Calculated properties

compound	space group	functional	result
2H-AgInO2	-	r2SCAN	EFG V_zz (O) 2.67 ×10²¹ V/m²; electric field gradient asymmetry η at the oxygen nucleus 0.00; modulus of the oxygen nuclear quadrupole coupling e²Qq/h 1.65 MHz; position of the highest-frequency peak in the oxygen NQR spectrum 0.496 MHz
hexagonal Zr6MnAs2	P-62m, no. 189	r2SCAN	EFG V_zz (Mn) 2.55 ×10²¹ V/m²; electric field gradient asymmetry η at the manganese nucleus 0.02; modulus of the manganese nuclear quadrupole coupling e²Qq/h 20.4 MHz; position of the highest-frequency peak in the manganese NQR spectrum 6.11 MHz; EFG V_zz (As) 0.41 ×10²¹ V/m²; electric field gradient asymmetry η at the arsenic nucleus 0.04
trigonal SrBiInCl6	P-31c, no. 163	r2SCAN+rVV10	EFG V_zz (Cl) 8.79 ×10²¹ V/m²; electric field gradient asymmetry η at the chlorine nucleus 0.49; modulus of the chlorine nuclear quadrupole coupling e²Qq/h 17.4 MHz; position of the highest-frequency peak in the chlorine NQR spectrum 9.03 MHz
tetragonal YCu3Zn	I4mm, no. 107	r2SCAN	EFG V_zz (Y) 3.12 ×10²¹ V/m²; electric field gradient asymmetry η at the yttrium nucleus 0.00; EFG V_zz (Zn) -2.38 ×10²¹ V/m²; electric field gradient asymmetry η at the zinc nucleus 0.00; modulus of the zinc nuclear quadrupole coupling e²Qq/h 7.02 MHz; position of the highest-frequency peak in the zinc NQR spectrum 2.10 MHz
tetragonal BaPd2F11	I4/mcm, no. 140	r2SCAN	EFG V_zz (Ba) 2.80 ×10²¹ V/m²; electric field gradient asymmetry η at the barium nucleus 0.00; modulus of the barium nuclear quadrupole coupling e²Qq/h 16.0 MHz; position of the highest-frequency peak in the barium NQR spectrum 7.99 MHz
Mg3Hf2In3	Pmmm	r2SCAN	EFG V_zz (Hf) -0.75 ×10²¹ V/m²; electric field gradient asymmetry η at the hafnium nucleus 0.15; modulus of the hafnium nuclear quadrupole coupling e²Qq/h 61.3 MHz; position of the highest-frequency peak in the hafnium NQR spectrum 13.1 MHz
trigonal K3CaMg2F9	P-3m1, no. 164	r2SCAN	EFG V_zz (Ca) -1.02 ×10²¹ V/m²; electric field gradient asymmetry η at the calcium nucleus 0.00; modulus of the calcium nuclear quadrupole coupling e²Qq/h 1.01 MHz; position of the highest-frequency peak in the calcium NQR spectrum 0.216 MHz; EFG V_zz (Mg) 0.10 ×10²¹ V/m²; electric field gradient asymmetry η at the magnesium nucleus 0.00
tetragonal YScPt2	P4/mmm, no. 123	r2SCAN	EFG V_zz (Y) -2.83 ×10²¹ V/m²; electric field gradient asymmetry η at the yttrium nucleus 0.00; EFG V_zz (Sc) 0.85 ×10²¹ V/m²; electric field gradient asymmetry η at the scandium nucleus 0.00; modulus of the scandium nuclear quadrupole coupling e²Qq/h 4.50 MHz; position of the highest-frequency peak in the scandium NQR spectrum 0.965 MHz
tetragonal La2Ag2Sn	P4/mbm, no. 127	r2SCAN	EFG V_zz (La) -3.49 ×10²¹ V/m²; electric field gradient asymmetry η at the lanthanum nucleus 0.68; modulus of the lanthanum nuclear quadrupole coupling e²Qq/h 17.4 MHz; position of the highest-frequency peak in the lanthanum NQR spectrum 3.54 MHz; EFG V_zz (Ag) 7.25 ×10²¹ V/m²; electric field gradient asymmetry η at the silver nucleus 0.10
Ti5TaFe4	P4/mmm	r2SCAN	EFG V_zz (Ta) 5.17 ×10²¹ V/m²; electric field gradient asymmetry η at the tantalum nucleus 0.00; modulus of the tantalum nuclear quadrupole coupling e²Qq/h 396 MHz; position of the highest-frequency peak in the tantalum NQR spectrum 84.9 MHz
orthorhombic WO3	Pnma, no. 62	r2SCAN	EFG V_zz (W) -0.61 ×10²¹ V/m²; electric field gradient asymmetry η at the tungsten nucleus 0.87
orthorhombic Rb3VTe2Se2	Fmm2, no. 42	r2SCAN+rVV10	EFG V_zz (Se) -3.22 ×10²¹ V/m²; electric field gradient asymmetry η at the selenium nucleus 0.24
tetragonal FrInPb	P4/nmm, no. 129	r2SCAN	EFG V_zz (Pb) -16.6 ×10²¹ V/m²; electric field gradient asymmetry η at the lead nucleus 0.00
NbWMo4	C2/m	r2SCAN	EFG V_zz (Nb) 1.04 ×10²¹ V/m²; electric field gradient asymmetry η at the niobium nucleus 0.51; modulus of the niobium nuclear quadrupole coupling e²Qq/h 8.04 MHz; position of the highest-frequency peak in the niobium NQR spectrum 1.31 MHz; EFG V_zz (W) -4.17 ×10²¹ V/m²; electric field gradient asymmetry η at the tungsten nucleus 0.40
orthorhombic Ba5Mg2Sb5F	Cmcm, no. 63	r2SCAN+rVV10	EFG V_zz (Mg) -0.73 ×10²¹ V/m²; electric field gradient asymmetry η at the magnesium nucleus 0.93; modulus of the magnesium nuclear quadrupole coupling e²Qq/h 3.52 MHz; position of the highest-frequency peak in the magnesium NQR spectrum 0.940 MHz; EFG V_zz (F) 1.37 ×10²¹ V/m²; electric field gradient asymmetry η at the fluorine nucleus 0.24
rhombohedral Sc4NiPdCu2	R-3m, no. 166	r2SCAN	EFG V_zz (Ni) 0.92 ×10²¹ V/m²; electric field gradient asymmetry η at the nickel nucleus 0.00; modulus of the nickel nuclear quadrupole coupling e²Qq/h 3.61 MHz; position of the highest-frequency peak in the nickel NQR spectrum 1.80 MHz; EFG V_zz (Pd) -1.27 ×10²¹ V/m²; electric field gradient asymmetry η at the palladium nucleus 0.00